First-principles data

crystal, space group, method, result
GaInSe₂, "P3̄m1, trigonal", PBEsol+D3(BJ), directionally averaged hole effective mass (harmonic mean) 0.112 m_e
"GaP (dopant: Mg, doping level: 1.5×10¹³/cm³, strain: +0.5%)", -, VASP (r²SCAN), dopant ionization energy 45.5 meV; temperature at which carriers freeze out 53.5 K
Li2ZnSnTe4, I-4, DFT-r2SCAN, calculated band-gap energy 1.40 eV
AsCl₃, "P2₁2₁2₁, orthorhombic", r²SCAN+rVV10, magnetic moment per atom 0.00 μB/atom